First-principles data

* AlCo₃ (Fm3̄m): PBEsol electron phonon coupling lambda (carriers by spin, minority) 0.43, transport electron phonon coupling (carriers by spin, minority) 0.49
* Sn₈Cd₃Be₄OsP₁₆ (I4̄): r2SCAN shear modulus 31 GPa, Young's modulus 81 GPa